Computed values

zinc-blende InN by PET-OMAD-S+D3(BJ) (machine-learned potential) → conventional cell volume (Z = 4) 121.9 Å³